DFT results

formula, space group, theory, DOS at EF [per eV per atom]
Zn6Pt2Rh, C2/m, r2SCAN meta-GGA, 0.23